DFT results

With r²SCAN+rVV10, we obtain for amorphous tin indium gallium oxide (In/(Sn+In+Ga) = 0.4, Ga/(Sn+In+Ga) = 0.13) (remark: a learned potential made the glass; this method failed its lab check; its conductivities tend to be low) an Allen–Feldman thermal conductivity κAF at T = 600 K of 0.927 W/(m·K). Calculations on amorphous Hf62Sr38 oxynitride with 20% N with r²SCAN+rVV10 (remark: a learned potential made the glass; this method failed its lab check; its conductivities tend to be low) yield an Allen–Feldman thermal conductivity κAF at T = 100 K of 0.382 W/(m·K), an Allen–Feldman thermal conductivity κAF at T = 150 K of 0.493 W/(m·K), an Allen–Feldman thermal conductivity κAF at T = 200 K of 0.572 W/(m·K), an Allen–Feldman thermal conductivity κAF at T = 250 K of 0.628 W/(m·K), an Allen–Feldman thermal conductivity κAF at T = 400 K of 0.715 W/(m·K) and an Allen–Feldman thermal conductivity κAF at T = 500 K of 0.741 W/(m·K).